First-principles data

a-HfTaGeOx (Hf:Ta:Ge = 74:18:8) | r2SCAN with HSE06's shift (remark: a learned potential made the glass) | calculated Tauc-plot optical bandgap 5.145 eV | optical constant n at 633 nm 2.069
Pmn21 WTe2(001) on Pnnm FeP2(010) | r2SCAN+rVV10 (remark: this method failed a lab check: work of separation) | interfacial work of separation 0.341 J m⁻²
LiBiSnTe3 [Imm2] | r2SCAN+rVV10 | net magnetic moment μ 0.00 Bohr magnetons per atom
fergusonite LaNbO4 [C2/c], Cl on O's site, site 8f at 0.24 0.47 0.18 | r2SCAN with HSE06 band edges (remark: further charges may be stable) | ε(+/0) − E_v 3.82 eV
Cd5TeS4 [R3m], holes | r2SCAN + spin-orbit coupling (remark: The undoped crystal's own electrons and holes change the coefficient by 10 μV/K or more up to 10¹⁹ per cm³ at 300 K, up to 10¹⁹ at 600 K and up to 10²⁰ at 900 K, and the second set's often at heavier doping and lower temperature too. Those values, of which some even have their sign reversed, hang on the gap, and on giving electrons and holes the same relaxation time. r2SCAN can close a real gap. HSE06 gives these bands a gap of 0.31 eV) | Seebeck coefficient S at T = 300 K and doping concentration 1e+19 cm⁻³ 124 μV/K | Seebeck coefficient S at T = 300 K and doping concentration 1e+20 cm⁻³ 40 μV/K
Ca2PdGe3 [Fmmm] | r²SCAN | occupation n_4d per Pd atom 9.5 | band center ε_4d − E_F of occupied Pd states -3.17 eV | occupation n_4s per Ge atom 1.5 | band center ε_4s − E_F of occupied Ge states -8.70 eV | occupation n_4p per Ge atom 3.3 | band center ε_4p − E_F of occupied Ge states -2.78 eV
NbRu2Ni [P4/mmm], -1.2% (100) biaxial strain | SevenNet-0 (machine-learned potential) | cell volume per atom 14.1 Å^3/atom
Cs2SnAs2Te6 [P-3] | r2SCAN+rVV10 | electric field gradient V_zz at As -14.7 ×10²¹ V/m² | EFG asymmetry (As) 0.00 | As quadrupolar coupling constant C_Q (absolute value) 111 MHz | highest zero-field quadrupole resonance frequency of the As nuclei 55.3 MHz | electric field gradient V_zz at Te 57.5 ×10²¹ V/m² | EFG asymmetry (Te) 0.90
LaRh2Ga3 [P6/mmm] | r²SCAN | K_0 126 GPa
InTlF6 [R-3] | GGA-PBEsol | enthalpy of formation -2.15 eV atom⁻¹
LaCoRuSi2 [I-4m2] | r²SCAN | occupation n_4d per Ru atom 7.5 | band center ε_4d − E_F of occupied Ru states -2.84 eV | occupation n_3p per Si atom 2.8 | band center ε_3p − E_F of occupied Si states -3.41 eV
Ti6Mn3TlIn2 [Cmmm] | HISS+SOC | density of electronic states g(E) within roughly 0.4 eV on either side of the Fermi level 0.319 states/eV per atom
gallium antimonate (GaSbO4) [I41md] | r²SCAN | averaged LO-phonon energy E_LO 76 meV
Ac2MgN2I2 [I4/mmm] | r2SCAN+rVV10 | energy above hull (E_hull) 0.0 meV per atom | cohesive energy (E_coh) 4.69 eV atom⁻¹ | crystal density 7.09 g/cc | E_form (SOC) -1.535 eV atom⁻¹
Co2ScSnO6 [R3] | r2SCAN+U | electric field gradient V_zz at Sc 1.45 ×10²¹ V/m² | EFG asymmetry (Sc) 0.00 | Sc quadrupolar coupling constant C_Q (absolute value) 7.73 MHz | highest zero-field quadrupole resonance frequency of the Sc nuclei 1.66 MHz | electric field gradient V_zz at Sn 4.41 ×10²¹ V/m² | EFG asymmetry (Sn) 0.00
Y2PtCu3Ga4 [P-4m2] | r²SCAN | electric field gradient V_zz at Y 1.91 ×10²¹ V/m² | EFG asymmetry (Y) 0.26
IrZnGe2 [Cmcm] | r²SCAN | cell volume per atom 16.0 Å^3/atom
AgAlS1.5Se0.5 [I-42d], random alloy | HSE | calculated band gap E_g 2.85 eV
Ca5Mg4Ag [P4/mmm] | r²SCAN | closest Ca–Ag contact distance 3.24 Å | closest Ca–Mg contact distance 3.41 Å
Sr2P2S6 [P21/c], (011) surface, terminated by SrS over 2 S | r²SCAN | half the trace of the surface stress tensor (tensile positive) 0.2 N/m
Hf2Au6In [C2/m] | r²SCAN | occupation n_5p per In atom 2.6 | band center ε_5p − E_F of occupied In states -4.33 eV
Cs2HgSnI4 [C2/m] | r2SCAN+rVV10 | cell volume per atom 44.1 Å^3/atom
zinc antimonite (ZnSb2O4) [C2/m] | HSE06 with spin-orbit coupling where it matters, at 300 K | HSE06 electron DOS mass 0.97 mₑ
AcPd4Al [Cmmm] | r²SCAN | ρλ along the worst axis 29.6 ×10⁻¹⁶ Ω m²